Computed values

TaMnFeSi (F-43m) | r2SCAN meta-GGA | formation energy relative to the convex hull: 126 meV/atom | cohesive energy Ec: 5.44 eV/atom | ρ_calc: 10.92 g/cc | DFT+SOC formation energy: -0.312 eV/atom
ScAuAl2 (Cmcm) | r2SCAN meta-GGA | interband ε2 at 0.5 eV: 22 | interband ε2 at 0.75 eV: 21 | interband ε2 at 1 eV: 27 | interband ε2 at 1.25 eV: 34 | interband ε2 at 1.5 eV: 30 | interband ε2 at 2 eV: 26
HgCd2Te3 (Cc) | r2SCAN+rVV10 | net magnetic moment μ: 0.0 μ_B/atom
Na3LaAc2Te6 (C2/m) | PET-OMat-S (machine-learned potential) | volume per atom: 37 Å³/atom
ZrZn2Sb (I-4m2) | r2SCAN meta-GGA | C11: 158 GPa | C12: 90.3 GPa | C13: 53.9 GPa | C33: 194 GPa | C44: 69.6 GPa | C66: 98.5 GPa
Li2Fe(SO4)2 (P21/c) | r2SCAN+U | volume per atom: 12 Å³/atom
MgAl2O4 (I-42d) | r2SCAN meta-GGA | net magnetic moment μ: 0.0 μ_B/atom
alpha-quartz silica, pair made of a Mg-for-Si substitution and an O vacancy (Mg_Si–V_O) | HSE06 hybrid DFT (remark: the host may rearrange around Mg_Si–v_O(+2); a lower state of Mg_Si–v_O(+2) may be missing; Mg_Si–v_O(+2) may not be converged) | (2+/+) thermodynamic transition level above the valence band edge: 0.82 eV | (2+/+) thermodynamic transition level below the conduction band edge: 6.96 eV
Cd4TeSe3 (Pmm2), F-for-Se substitution (F_Se), site 1d at 0.5 0.5 0.28 | HSE06 hybrid DFT | (+/0) thermodynamic transition level above the valence band edge: 1.27 eV | (+/0) thermodynamic transition level below the conduction band edge: 0.01 eV
LuNiSi3 (Cmmm) | r2SCAN meta-GGA | resistivity–mean free path product along the worst axis: 46.7 ×10⁻¹⁶ Ω m²
C20H14MnO10 (P-1) | r2SCAN+rVV10 | formation energy relative to the convex hull: 192 meV/atom | cohesive energy Ec: 5.37 eV/atom | ρ_calc: 1.86 g/cc
CaCuSeF (P4/nmm), neutral Cu vacancy (V_Cu), Cu-rich | r2SCAN meta-GGA | formation enthalpy: 0.1 eV
Ti2VO5(OH) (P21/c) | r2SCAN+U | VB effective density of states at room temperature: 2.5e+20 cm^-3 | VB1–VB2 splitting in the spin channel of the VBM: 0.00 eV | depth of the opposite-spin valence-band top below the VBM: 1.63 eV
Sr2Al2Si (C2/m) | r2SCAN meta-GGA | orbital-resolved DOS at EF for Sr 4d (eV⁻¹ per Sr atom): 0.30 | orbital-resolved DOS at EF for Al 3p (eV⁻¹ per Al atom): 0.25 | orbital-resolved DOS at EF for Si 3p (eV⁻¹ per Si atom): 0.12
MAX-phase Ti2AlN(0001) grown on rhombohedral Ca2Pt3O8(0001) | r2SCAN+rVV10 (remark: this method failed a lab check: work of separation) | separation work: 7.98 J/m²
HZO (Pc), pair made of a Sr-for-Hf substitution and an Y-for-Hf substitution (Sr_Hf–Y_Hf), an ordered alloy | PBE0 | association energy (energy released on pairing) for Sr_Hf^0 + Y_Hf^- ⇌ (Sr_Hf-Y_Hf)^-: 0.18 eV | association energy (energy released on pairing) for Sr_Hf^2- + Y_Hf^- ⇌ (Sr_Hf-Y_Hf)^3-: -0.36 eV